The (010) surface of LaRhO3 (Pnma) (ending in half a plane of Rh over O) was studied in r2SCAN meta-GGA, where its out-of-plane displacement of outer rhodium atoms (positive away from the slab centre) equals -0.27 Å. The (11-20) surface of Ti2Co3Ga intermetallic (P-3m1) (outermost layer Ti2Co3Ga, subsurface Ti2Co3Ga) was studied in r2SCAN meta-GGA, where its out-of-plane displacement of outer cobalt atoms (positive away from the slab centre) equals -0.11 Å and its out-of-plane displacement of outer gallium atoms (positive away from the slab centre) equals 0.02 Å. the SrV(AsO4)2 (001) surface (C2/m) (outermost layer a half-occupied layer of Sr, subsurface O) was studied in r2SCAN+U, where its out-of-plane displacement of outer strontium atoms (positive away from the slab centre) equals -0.43 Å. The (121) surface of Sc3Cu4Ge4 (scandium copper germanide) (Immm) (outermost layer Cu, subsurface Ge) was studied in r2SCAN meta-GGA, where its out-of-plane displacement of outer copper atoms (positive away from the slab centre) equals -0.23 Å.